DFT results

| formula | space group | functional | remark | total spin moment [μB per formula unit] |
|---|---|---|---|---|
| Ba2SrRuO6 | Fm-3m | revTPSS | - | 2.00 |
| cubic CrRh | Pm-3m | r2SCAN | another spin order may be lower | 3.20 |
| CdGa2SnAs4 | I-42m | r²SCAN+rVV10 | - | 0.00 |
| Y3AlC3 | Pmma | r²SCAN+D4 | - | 0.00 |